Calculated properties

NaTbO2 in C2/m, P2/m ordered phase, 50% dissimilar pairs by GGA-PBEsol → net moment 1.5 μB per atom